Calculated properties

Calculations on ZrMo2O8 (space group Pmn21) (-1% uniaxial strain along [001]) with r²SCAN yield a lowest optical phonon at the zone centre (negative if imaginary) of 30.85 cm⁻¹, a mean electronic relative permittivity of 3.469 and a long-wavelength refractive index (mean over directions) of 1.863.